First-principles data

crystal & space group & method & result \\
\hline
Au$_{5}$Ba & P6/mmm, #191 & PBEsol & cell volume 128.0 Å³; number of atoms in the cell 6 \\
HfZr3O8 & Immm & SevenNet-l3i5+D3(BJ) (machine-learned potential) & unit cell volume 623.9 Å³; number of formula units Z 4 \\
PdCu3 & R-3m & PBEsol & volume of the conventional unit cell (hexagonal axes) 146.4 Å³; number of atoms in the cell 12 \\
AgIn$_{2}$Yb & Cmcm, #63 & PET-OMat-S (machine-learned potential) & unit cell volume 372.2 Å³; number of formula units Z 4; volume per atom 23.26 Å³ \\
CoF$_{2}$MoO$_{3}$ & Cmcm, #63 & PBE+U & cell volume (28 atoms) 366.2 Å³; volume per atom 13.08 Å³ \\
HfTaCN & P4/mmm & MACE-MPA-0 (machine-learned potential) & volume of the unit cell 45.91 Å³; number of atoms in the cell 4 \\
Ag$_{2}$Cl$_{5}$Na$_{3}$ & C2/m, #12 & PBE & conventional cell volume 451.2 Å³; number of atoms in the cell 20; volume per atom 22.56 Å³ \\
Mo$_{3}$S$_{6}$Se$_{2}$W & P$\bar{6}$m2, #187 & r²SCAN+rVV10 & conventional cell volume (12 atoms) 224.3 Å³; volume per atom 18.69 Å³ \\
Ge$_{3}$SiTi$_{2}$ & Cm, #8 & r2SCAN & volume of the conventional unit cell 185.8 Å³; number of formula units Z 2 \\
KLuAg8Sb4 & C2/m & PBE & unit cell volume 639.7 Å³; number of formula units Z 2 \\
bcc palladium & - & PBEsol & unit-cell volume (2 atoms) 29.44 Å³ \\
As$_{2}$Co$_{2}$Ge$_{4}$Pt & P2$_{1}$/c, #14 & r2SCAN & unit-cell volume 288.4 Å³; number of formula units Z 2 \\
Ba3Sn2VO9 & C2/m & r²SCAN+U & cell volume V (30 atoms) 405.9 Å³ \\
GeSi6C7 & R3m & GFN1-xTB (tight binding) & unit cell volume (hexagonal axes) 479.7 Å³; number of formula units Z 3 \\
Pb2Sn2MgS5 & R3m & PET-OMat-S (machine-learned potential) & volume of the conventional unit cell (hexagonal axes) 729.7 Å³; number of formula units Z 3 \\
InP$_{3}$Sb$_{2}$ & P$\bar{6}$m2, #187 & PBEsol & cell volume (Z = 1) 155.6 Å³ \\